Calculated properties

[r2SCAN+U] KTl2UCl6 [#12]: formation enthalpy = -1.8 eV per atom
[DFT (r2SCAN)] Ni4ZnSb [#12] (remark: metallic, and in good metals electrons carry most of the heat): B/G = 3.46, P-wave velocity VP = 5.08 km s⁻¹, transverse speed of sound = 2.32 km s⁻¹, Debye sound velocity vD = 2.62 km s⁻¹, ΘD = 337 K, κL,min = 1.0 W/(m·K)